Computed values

When SmCu2Ge2 [I4/mmm] is calculated with DFT-r2SCAN, the unit-cell volume (10 atoms) is 171.1 Å³.
We ran r2SCAN+U on MnCrO3(OH) [P21] and found that its unit-cell volume (Z = 2) is 117.5 Å³.
We ran r2SCAN+rVV10 on Fe2VBr6 [C2/m] and found that its unit-cell volume is 452.7 Å³ and its number of formula units Z is 2.
When antifluorite magnesium stannide [Fm-3m] is calculated with r2SCAN0, the unit-cell volume is 305.5 Å³ and the number of atoms in the cell is 12.
When Sn5SiO4(PO4)2 [Iba2] is calculated with r2SCAN+rVV10, the unit-cell volume is 1284 Å³ and the number of formula units Z is 4.
When BaCuNiF6 [C2] is calculated with DFT-r2SCAN, the unit-cell volume is 273.7 Å³ and the number of formula units Z is 2.
We ran DFT-r2SCAN on indium monoselenide (InSe) [I4/mcm] and found that its unit-cell volume is 452.8 Å³ and its number of formula units Z is 8.
When Li2Pt [P6/mmm] is calculated with PET-MAD-S 1.6 (machine-learned potential), the unit-cell volume (3 atoms) is 40.02 Å³.
When LaFe4Sb12 [Im-3] is calculated with DFT-r2SCAN, the unit-cell volume (34 atoms) is 771.8 Å³.
We ran DFT-r2SCAN on ytterbium ferrite (YbFeO3) [R3c] and found that its unit-cell volume (hexagonal axes, 30 atoms) is 345.6 Å³.
When Cd2Zn2SeTe3 [Fmm2] is calculated with PET-OMAD-S (machine-learned potential), the unit-cell volume (32 atoms) is 942.6 Å³.
When DyAl2Si2 [P-3m1] is calculated with DFT-r2SCAN, the unit-cell volume (5 atoms) is 99.35 Å³.